Calculated properties

Ni₂ZrSi₂ (P4/nmm, no. 129) by r2SCAN (remark: metallic, and in good metals electrons carry most of the heat) → Pugh's ratio B/G 2.44, longitudinal wave speed cL 6.67 km s⁻¹, sound velocity vT (shear mode) 3.44 km s⁻¹, mean sound velocity vm 3.85 km s⁻¹, TD 481 K, glass limit of κ_lat 1.3 W/(m·K)
Mg3Rh3Si8 (F-43m) by r2SCAN (remark: metallic, and in good metals electrons carry most of the heat) → Pugh's ratio B/G 2.38, longitudinal wave speed cL 6.61 km s⁻¹, sound velocity vT (shear mode) 3.43 km s⁻¹, mean sound velocity vm 3.83 km s⁻¹, TD 452 K, glass limit of κ_lat 1.2 W/(m·K)
AlAg₂TeSe₄ (P1, no. 1) by r2SCAN+rVV10 (remark: metallic, and in good metals electrons carry most of the heat) → Pugh's ratio B/G 2.23, longitudinal wave speed cL 2.58 km s⁻¹, sound velocity vT (shear mode) 1.36 km s⁻¹, mean sound velocity vm 1.52 km s⁻¹, TD 154 K, glass limit of κ_lat 0.34 W/(m·K)
ordered La₃GeTe₁.₅S₀.₅ (C2/m, no. 12) by r2SCAN+rVV10 (remark: metallic, and in good metals electrons carry most of the heat) → Pugh's ratio B/G 1.78, longitudinal wave speed cL 4.23 km s⁻¹, sound velocity vT (shear mode) 2.40 km s⁻¹, mean sound velocity vm 2.67 km s⁻¹, TD 252 K, glass limit of κ_lat 0.50 W/(m·K)
Pt₅Pd₂Hf (Fmmm, no. 69) by r2SCAN (remark: metallic, and in good metals electrons carry most of the heat) → Pugh's ratio B/G 2.94, longitudinal wave speed cL 4.34 km s⁻¹, sound velocity vT (shear mode) 2.10 km s⁻¹, mean sound velocity vm 2.36 km s⁻¹, TD 281 K, glass limit of κ_lat 0.76 W/(m·K)
V₅MgO₁₂ (P1, no. 1) by r2SCAN+U → Pugh's ratio B/G 1.89, longitudinal wave speed cL 7.25 km s⁻¹, sound velocity vT (shear mode) 4.03 km s⁻¹, mean sound velocity vm 4.49 km s⁻¹, TD 609 K, glass limit of κ_lat 1.8 W/(m·K)
BaGeS₃ (P2₁/c, no. 14) by r2SCAN+rVV10 → Pugh's ratio B/G 2.48, longitudinal wave speed cL 3.77 km s⁻¹, sound velocity vT (shear mode) 1.93 km s⁻¹, mean sound velocity vm 2.17 km s⁻¹, TD 221 K, glass limit of κ_lat 0.50 W/(m·K)
Al₃Zn₂Y₃ (Cmcm, no. 63) by r2SCAN (remark: metallic, and in good metals electrons carry most of the heat) → Pugh's ratio B/G 1.40, longitudinal wave speed cL 5.61 km s⁻¹, sound velocity vT (shear mode) 3.40 km s⁻¹, mean sound velocity vm 3.76 km s⁻¹, TD 402 K, glass limit of κ_lat 0.89 W/(m·K)
NiTa₂Si₂ (C2/m, no. 12) by r2SCAN (remark: metallic, and in good metals electrons carry most of the heat) → Pugh's ratio B/G 1.91, longitudinal wave speed cL 5.89 km s⁻¹, sound velocity vT (shear mode) 3.27 km s⁻¹, mean sound velocity vm 3.64 km s⁻¹, TD 450 K, glass limit of κ_lat 1.2 W/(m·K)
BiBa₄S₂ (Cmcm, no. 63) by r2SCAN+rVV10 → Pugh's ratio B/G 1.90, longitudinal wave speed cL 3.33 km s⁻¹, sound velocity vT (shear mode) 1.85 km s⁻¹, mean sound velocity vm 2.06 km s⁻¹, TD 181 K, glass limit of κ_lat 0.34 W/(m·K)
Zr2Ni4InAl (P-3m1) by r2SCAN (remark: metallic, and in good metals electrons carry most of the heat) → Pugh's ratio B/G 2.46, longitudinal wave speed cL 5.59 km s⁻¹, sound velocity vT (shear mode) 2.87 km s⁻¹, mean sound velocity vm 3.22 km s⁻¹, TD 386 K, glass limit of κ_lat 1.0 W/(m·K)
Sr4IrO6 (R-3c) by r2SCAN → Pugh's ratio B/G 2.07, longitudinal wave speed cL 5.19 km s⁻¹, sound velocity vT (shear mode) 2.81 km s⁻¹, mean sound velocity vm 3.14 km s⁻¹, TD 380 K, glass limit of κ_lat 1.0 W/(m·K)